Computed values

Q: What does r2SCAN+SOC give for p-type conduction in arsenic(V) sulfide (As2S5) (Fdd2)?
A: The thermopower at 900 K for a doping level of 1e+18 cm⁻³ is 756 uV/K, the thermopower at 900 K for a doping level of 1e+19 cm⁻³ is 557 uV/K, the thermopower at 900 K for a doping level of 1e+20 cm⁻³ is 359 uV/K and the thermopower at 900 K for a doping level of 1e+21 cm⁻³ is 166 uV/K.

Q: What does HSE06+SOC give for p-type conduction in tellurium dioxide (TeO2) (Fdd2)?
A: The thermopower at 900 K for a doping level of 1e+18 cm⁻³ is 830 uV/K, the thermopower at 900 K for a doping level of 1e+19 cm⁻³ is 632 uV/K, the thermopower at 900 K for a doping level of 1e+20 cm⁻³ is 434 uV/K and the thermopower at 900 K for a doping level of 1e+21 cm⁻³ is 235 uV/K.